When Hf3AlN (Cmcm) is calculated with r2SCAN+rVV10, the density ρ is 11.61 g/cc, the decomposition energy ΔE_d (compound minus competing phases) is -33 meV/atom, the energy of cohesion is 6.80 eV/atom and the N(E_F) is 0.46 per eV per atom. Measurements on Hf3AlN (phase not stated) find a density of 11.2 g/cm³ (ceramic).
When GaPO4 (C2) is calculated with r2SCAN, the density ρ is 2.67 g/cc and the energy of cohesion is 5.21 eV/atom. In the lab, GaPO4 (α-quartz homeotype, P3121) shows a density of 3.57 g/cm³ (single crystal, 298 K).
We ran r2SCAN+rVV10 on BaLaCuTe3 (Cmcm) and found that its density ρ is 6.05 g/cc, its decomposition energy ΔE_d (compound minus competing phases) is -1 meV/atom and its energy of cohesion is 4.54 eV/atom.
We ran PBE on YbPtIn (Pnma) and found that its density ρ is 11.94 g/cc, its decomposition energy ΔE_d (compound minus competing phases) is -50 meV/atom, its energy of cohesion is 4.06 eV/atom and its N(E_F) is 0.89 per eV per atom.
We ran PBE on CrTiN2 (Pmm2) and found that its density ρ is 6.01 g/cc, its energy of cohesion is 6.01 eV/atom and its N(E_F) is 0.16 per eV per atom.
We ran r2SCAN on CeMg2Si2 (P4/mmm) and found that its density ρ is 3.88 g/cc, its decomposition energy ΔE_d (compound minus competing phases) is -12 meV/atom, its energy of cohesion is 3.83 eV/atom and its N(E_F) is 0.65 per eV per atom.
When LiN (Immm) is calculated with r2SCAN, the density ρ is 1.95 g/cc, the decomposition energy ΔE_d (compound minus competing phases) is -42 meV/atom, the energy of cohesion is 3.57 eV/atom and the N(E_F) is 0.18 per eV per atom.
We ran r2SCAN+U on NiPdF4 (I-4m2) and found that its density ρ is 4.89 g/cc and its decomposition energy ΔE_d (compound minus competing phases) is 104 meV/atom.
When BaCuSeF (P4/nmm) is calculated with r2SCAN, the density ρ is 6.07 g/cc, the decomposition energy ΔE_d (compound minus competing phases) is -26 meV/atom and the energy of cohesion is 4.59 eV/atom.
We ran r2SCAN on alpha-NaN3 and found that its density ρ is 1.93 g/cc and its energy of cohesion is 3.99 eV/atom. Experiment gives NaN3 (F5_1, trigonal, R-3m) a density of 1.846 g/cm³.
When Nb3B3C (Cmcm) is calculated with PBE, the density ρ is 7.28 g/cc, the decomposition energy ΔE_d (compound minus competing phases) is -9 meV/atom, the energy of cohesion is 7.53 eV/atom and the N(E_F) is 0.23 per eV per atom.
When Rb2LiRhBr6 (Fm-3m) is calculated with PBEsol, the density ρ is 4.54 g/cc.